Simulation summary

Compound, Space group, Functional, Cell volume V [Å³], Number of formula units Z
V2CB, P4/mmm, PBE, 37.42, 1